Simulation summary

| compound | space group | functional | result |
|---|---|---|---|
| half-Heusler TaCoSn | F-43m | DFT (r2SCAN) | mean on site force constant (Ta) 230 N/m; mean on site force constant (Co) 222 N/m; mean on site force constant (Sn) 219 N/m |
| Ga₂SiS | I4̄2d | DFT (r2SCAN) | mean on site force constant (Ga) 141 N/m; mean on site force constant (Si) 206 N/m; mean on site force constant (S) 120 N/m |
| TlKO | C2/m | r2SCAN+rVV10 | mean on site force constant (K) 45 N/m; mean on site force constant (Tl) 101 N/m; mean on site force constant (O) 85 N/m |
| CdAl2SeS3 | P1 | DFT (r2SCAN) | mean on site force constant (Cd) 92 N/m; mean on site force constant (Al) 200 N/m; mean on site force constant (Se) 141 N/m; mean on site force constant (S) 151 N/m |
| AsTe | Fm3̄m | r2SCAN+rVV10 | mean on site force constant (As) 50 N/m; mean on site force constant (Te) 65 N/m |
| TaScLa₂O₇ | Imma | DFT (r2SCAN) | mean on site force constant (La) 194 N/m; mean on site force constant (Sc) 215 N/m; mean on site force constant (Ta) 443 N/m; mean on site force constant (O) 179 N/m |
| CdMgSe₂ | P4̄m2 | r2SCAN+rVV10 | mean on site force constant (Mg) 98 N/m; mean on site force constant (Cd) 91 N/m; mean on site force constant (Se) 116 N/m |
| Sc₂MnCoO₆ | P2₁/c | r2SCAN+U | mean on site force constant (Co) 211 N/m; mean on site force constant (Mn) 477 N/m; mean on site force constant (Sc) 211 N/m; mean on site force constant (O) 206 N/m |
| spinel CdY₂Se₄ | - | r2SCAN+rVV10 | mean on site force constant (Y) 125 N/m; mean on site force constant (Cd) 77 N/m; mean on site force constant (Se) 101 N/m |
| OsInBa₂O₆ | Fm3̄m | DFT (r2SCAN) | mean on site force constant (Ba) 102 N/m; mean on site force constant (In) 268 N/m; mean on site force constant (Os) 596 N/m; mean on site force constant (O) 170 N/m |
| MoRh₂Ba₃O₉ | P6₃/mmc | DFT (r2SCAN) | mean on site force constant (Ba) 91 N/m; mean on site force constant (Rh) 483 N/m; mean on site force constant (Mo) 557 N/m; mean on site force constant (O) 195 N/m |
| sodium hexahydroaluminate | P2₁/c | DFT (r2SCAN) | mean on site force constant (Na) 40 N/m; mean on site force constant (Al) 222 N/m; mean on site force constant (H) 63 N/m |
| BaSi4O9 | P321 | DFT (r2SCAN) | mean on site force constant (Ba) 88 N/m; mean on site force constant (Si) 665 N/m; mean on site force constant (O) 362 N/m |
| InSb-IV | Cmcm | r2SCAN+rVV10 | mean on site force constant (In) 52 N/m; mean on site force constant (Sb) 71 N/m |
| Ga₄Pt₁₃Y₆ | Im3̄m | DFT (r2SCAN) | mean on site force constant (Y) 101 N/m; mean on site force constant (Pt) 152 N/m; mean on site force constant (Ga) 138 N/m |
| CrSbTe | P2₁3 | DFT (r2SCAN) | mean on site force constant (Cr) 132 N/m; mean on site force constant (Sb) 117 N/m; mean on site force constant (Te) 117 N/m |
| NiGa5 | I4/mcm | DFT (r2SCAN) | mean on site force constant (Ni) 107 N/m; mean on site force constant (Ga) 83 N/m |
| zircon-type dysprosium orthoarsenate | - | DFT (r2SCAN) | mean on site force constant (Dy) 241 N/m; mean on site force constant (As) 807 N/m; mean on site force constant (O) 272 N/m |
| HgMgS₂ | I4̄2d | DFT (r2SCAN) | mean on site force constant (Mg) 110 N/m; mean on site force constant (Hg) 68 N/m; mean on site force constant (S) 120 N/m |
| TcCs₂F₆ | P3̄m1 | DFT (r2SCAN) | mean on site force constant (Cs) 35 N/m; mean on site force constant (Tc) 658 N/m; mean on site force constant (F) 122 N/m |
| hafnium zirconate | P1̄ | DFT (r2SCAN) | mean on site force constant (Hf) 371 N/m; mean on site force constant (Zr) 365 N/m; mean on site force constant (O) 222 N/m |
| GeS2 | Ibam | r2SCAN+rVV10 | mean on site force constant (Ge) 276 N/m; mean on site force constant (S) 154 N/m |
| K3Co2F7 | C2 | r2SCAN+U | mean on site force constant (K) 42 N/m; mean on site force constant (Co) 225 N/m; mean on site force constant (F) 86 N/m |
| sodium metaantimonate | Fd3̄m | DFT (r2SCAN) | mean on site force constant (Na) 32 N/m; mean on site force constant (Sb) 607 N/m; mean on site force constant (O) 241 N/m |
| NbCuK₂S₄ | Fddd | r2SCAN+rVV10 | mean on site force constant (K) 22 N/m; mean on site force constant (Cu) 88 N/m; mean on site force constant (Nb) 432 N/m; mean on site force constant (S) 136 N/m |
| NiCoP4O12 | C2/c | r2SCAN+U | mean on site force constant (Ni) 205 N/m; mean on site force constant (Co) 161 N/m; mean on site force constant (P) 1036 N/m; mean on site force constant (O) 399 N/m |
| InZr₂C MAX phase | - | DFT (r2SCAN) | mean on site force constant (Zr) 229 N/m; mean on site force constant (In) 75 N/m; mean on site force constant (C) 207 N/m |
| CaNi3(CO3)4 | R32 | r2SCAN+U | mean on site force constant (Ca) 124 N/m; mean on site force constant (Ni) 195 N/m; mean on site force constant (C) 901 N/m; mean on site force constant (O) 416 N/m |
| alumina trihydrate | P2₁2₁2₁ | DFT (r2SCAN) | mean on site force constant (Al) 329 N/m; mean on site force constant (O) 422 N/m; mean on site force constant (H) 258 N/m |
| Mn5B6 | Cmmm | DFT (r2SCAN) | mean on site force constant (Mn) 243 N/m; mean on site force constant (B) 242 N/m |
| Ca3CuRhO6 | C2/c | DFT (r2SCAN) | mean on site force constant (Ca) 111 N/m; mean on site force constant (Cu) 218 N/m; mean on site force constant (Rh) 595 N/m; mean on site force constant (O) 168 N/m |
| SnHgCu₂Se₄ | Pmn2₁ | r2SCAN+rVV10 | mean on site force constant (Cu) 65 N/m; mean on site force constant (Hg) 65 N/m; mean on site force constant (Sn) 172 N/m; mean on site force constant (Se) 124 N/m |